With WC, we obtain for RuAgBi2O6 [R3] (remark: other calculations of this phase find no net moment) a total magnetic moment of 0.69 μB per formula unit.
Calculations on Rb3RhF6 [Fm-3m] with r2SCAN+rVV10 yield a total magnetic moment of 0.00 μB per formula unit.
Calculations on ScMgNb [P4/nmm] with r2SCAN yield a total magnetic moment of 0.00 μB per formula unit.
With r2SCAN+U, we obtain for Tutton's salt Tl2Co(SO4)2·6H2O a total magnetic moment of 3.00 μB per formula unit.
With r2SCAN+rVV10, we obtain for Rh7Te10 [P-1] a total magnetic moment of 0.00 μB per formula unit.
With r2SCAN, we obtain for V7Zn [R-3m] a total magnetic moment of 0.47 μB per formula unit.
With r2SCAN, we obtain for SrGeO3 [Pm-3m] a total magnetic moment of 0.00 μB per formula unit.
With r2SCAN, we obtain for YRu2P2 [I4/mmm] a total magnetic moment of 0.00 μB per formula unit.
With r2SCAN, we obtain for NaFe2Al6Si3 [P6/mmm] a total magnetic moment of 0.00 μB per formula unit.
Calculations on Sr3Au8Sn3 [Pnnm] with r2SCAN yield a total magnetic moment of 0.00 μB per formula unit.
Calculations on YNi27Si26 [Pm-3m] with r2SCAN yield a total magnetic moment of 0.00 μB per formula unit.
Calculations on NiTiS2 [P3m1] with PBEsol yield a total magnetic moment of 0.00 μB per formula unit.
With r2SCAN+U, we obtain for Li5Fe3O8 [C2/m] a total magnetic moment of 0.00 μB per formula unit.
With WC, we obtain for VInO2 [R-3m] (remark: another spin order may be lower) a total magnetic moment of 1.72 μB per formula unit.
With r2SCAN, we obtain for NiSc3O6 [P-1] (remark: the magnetic order is undecided) a total magnetic moment of 1.0 μB per formula unit.
Calculations on MgSiO3 [Pbcn] with r2SCAN0 yield a total magnetic moment of 0.00 μB per formula unit.